Simulation summary

* Pb8Fe3F24 [P-1]: r2SCAN+U stiffness coefficient c44 19.7 GPa, stiffness coefficient c55 33.0 GPa, stiffness coefficient c66 36.7 GPa, stiffness coefficient c14 5.2 GPa, stiffness coefficient c15 5.2 GPa, stiffness coefficient c16 3.3 GPa
* LaAcInN3 (lanthanum actinium indium nitride) [P2_1/m, monoclinic]: r2SCAN La 5d PDOS per atom integrated over occupied states 1.5, occupied La 5d band centre relative to the VBM -2.13 eV, La 4f PDOS per atom integrated over occupied states 0.2, occupied La 4f band centre relative to the VBM -1.25 eV, In 5s PDOS per atom integrated over occupied states 0.8, occupied In 5s band centre relative to the VBM -6.02 eV
* HfNi2Si2 [I4/mmm], +1% uniaxial strain along [001]: PBEsol electron-phonon resistivity at 300 K 12 uOhm cm
* CuNiFe2Cr8S16 [R3m]: r2SCAN stiffness coefficient c11 158 GPa, stiffness coefficient c12 67.2 GPa, stiffness coefficient c13 64.1 GPa, stiffness coefficient c33 143 GPa, stiffness coefficient c44 25.3 GPa, stiffness coefficient c14 -4.2 GPa
* SrMgBiI (strontium magnesium bismuth iodide) [R-3m, rhombohedral]: r2SCAN+rVV10 Sr-site Vzz 0.36 ×10²¹ V/m², ηQ(Sr) 0.00, magnitude of e²qQ/h at the Sr site 2.68 MHz, highest nuclear quadrupole resonance frequency of strontium 0.446 MHz, Mg-site Vzz -0.043 ×10²¹ V/m², ηQ(Mg) 0.00
* Y-Co-Ag compound Y4CoAg [F-43m, cubic]: r2SCAN electron population outside the atomic regions per formula unit 0.35
* Ra2La3Cu2AmO10 [Amm2, orthorhombic]: r2SCAN+U ΔE_hull 54 meV/atom, density ρ 8.41 g/cc, E_form (SOC) -2.855 eV per atom
* Cs2CdZn2O4 (cesium cadmium zinc oxide) [C2/m, monoclinic]: r2SCAN shortest Zn–O bond length 1.94 Å, shortest Cd–O bond length 2.30 Å, shortest Cs–O bond length 3.09 Å